Computed values

Formula, Space group, Method, Result
Ag2MnS3, Cc, r2SCAN, volume of the conventional unit cell (24 atoms) 519.4 Å³
P, Pm-3m, SCAN+rVV10, volume of the conventional unit cell (1 atom) 14.21 Å³
HfTi4N5, I4/m, PET-OMat-S (machine-learned potential), volume of the conventional unit cell 201.9 Å³; number of atoms in the cell 20; volume per atom 10.10 Å³
Ta3SiC, Cmcm, r2SCAN, volume of the conventional unit cell (20 atoms) 283.2 Å³; volume per atom 14.16 Å³
WTiV2S8, C2/m, PBE, volume of the conventional unit cell 441.4 Å³; number of atoms in the cell 24
Ta3C2As, P63/mmc, r2SCAN, volume of the conventional unit cell 156.5 Å³; number of formula units Z 2
NbV5, P2/m, HSE06, volume of the conventional unit cell (Z = 1) 83.58 Å³
Zr3Te2Se, C2/m, BEEF-vdW, volume of the conventional unit cell (Z = 4) 612.1 Å³; volume per atom 25.50 Å³
AuAlTe2, P-3m1, LAK, volume of the conventional unit cell (Z = 1) 104.0 Å³; volume per atom 26.00 Å³
MgCd2HgO4, Cmmm, WC, volume of the conventional unit cell 199.7 Å³; number of formula units Z 2; volume per atom 12.48 Å³
BaMgAg2Zn, Imm2, optB88-vdW, volume of the conventional unit cell 247.0 Å³; number of formula units Z 2
Mg3Fe3O8, Imm2, r2SCAN+U, volume of the conventional unit cell 294.8 Å³; number of formula units Z 2
CrIr3Ru2, Amm2, r2SCAN, volume of the conventional unit cell (Z = 2) 162.6 Å³
MgTi3N4, Pm-3m, OFR2, volume of the conventional unit cell (8 atoms) 75.12 Å³
LaBi3O4I4, Amm2, vdW-DF3-opt2, volume of the conventional unit cell 598.8 Å³; number of atoms in the cell 24
ordered ScSbS1.5Te1.5, C2/m, PBE+D3(BJ), volume of the conventional unit cell 520.3 Å³; number of atoms in the cell 20
La2OsRhSi4, Amm2, r2SCAN, volume of the conventional unit cell (Z = 2) 305.3 Å³
Hf4NbN5, I4/m, PBEsol, volume of the conventional unit cell 224.9 Å³; number of atoms in the cell 20
YAlN2, R-3m, PET-OMat-S (machine-learned potential), "volume of the conventional unit cell (hexagonal axes, 12 atoms) 138.6 Å³"
H2InI5, P1, HSE06+D3(BJ), volume of the conventional unit cell 271.1 Å³; number of atoms in the cell 8
V3C2, Immm, r2SCAN, volume of the conventional unit cell (Z = 2) 103.9 Å³; volume per atom 10.39 Å³
In8Ir(PF6)7F6, P-1, r2SCAN, volume of the conventional unit cell 958.7 Å³; number of formula units Z 1; volume per atom 14.98 Å³
Ba2Sr2Mo3O10, I4/mmm, r2SCAN+rVV10, volume of the conventional unit cell (34 atoms) 462.1 Å³; volume per atom 13.59 Å³
zeta′-Au5Sn, -, vdW-DF3-opt2, "volume of the conventional unit cell (hexagonal axes, Z = 3) 331.3 Å³"
LiYSi, P-62m, r2SCAN, volume of the conventional unit cell (9 atoms) 181.5 Å³; volume per atom 20.17 Å³
Ag2In3, P-3m1, r2SCAN, volume of the conventional unit cell 114.5 Å³; number of atoms in the cell 5
Si4Ge3Sn, Cm, PBEsol, volume of the conventional unit cell 372.8 Å³; number of atoms in the cell 16
CaZnGe, P63/mmc, HISS, volume of the conventional unit cell 131.5 Å³; number of atoms in the cell 6
PtSiCSn, P3m1, rVV10, volume of the conventional unit cell (12 atoms) 200.8 Å³
In3O4Cl, P4/mmm, MACE-MPA-0 (machine-learned potential), volume of the conventional unit cell 123.7 Å³; number of atoms in the cell 8
Cs2AgCuBr6, I4/mmm, r2SCAN, volume of the conventional unit cell 640.8 Å³; number of atoms in the cell 20
ferroelectric LiNbO3, R3c, BLYP, "volume of the conventional unit cell (hexagonal axes, Z = 6) 339.4 Å³"